Ag4Cl2IBr (I-4, tetragonal) / PET-OMAD-S (machine-learned potential) / conventional cell volume: 452.7 Å³ / number of atoms in the cell: 16
ReMo4NbSi2 (P-4m2, tetragonal) / r²SCAN / conventional cell volume (Z = 1): 117.9 Å³ / volume per atom: 14.74 Å³
ZrSnO4 (C2/m) / GGA-PBEsol / conventional cell volume: 347.3 Å³ / number of formula units Z: 4 / volume per atom: 14.47 Å³
WSSe (Imm2) / PET-OMAD-S+D3(BJ) (machine-learned potential) / conventional cell volume (Z = 8): 427.8 Å³
BiSn2In6 (C2/c, monoclinic) / r²SCAN / conventional cell volume (36 atoms): 1012 Å³
Ga4Co3 (I-4m2, tetragonal) / r²SCAN / conventional cell volume: 352.0 Å³ / number of formula units Z: 4
Cd2SnSSe2 (P3m1, trigonal) / r²SCAN / conventional cell volume: 140.8 Å³ / number of atoms in the cell: 6
NaGd3F10 (R3) / GGA-PBE / conventional cell volume (hexagonal axes): 555.7 Å³ / number of atoms in the cell: 42